According to r2SCAN+rVV10, neodymium telluride (Nd$_2$Te) (No. 139) has a unit cell volume of 355.8 Å³ and a number of atoms in the cell of 12.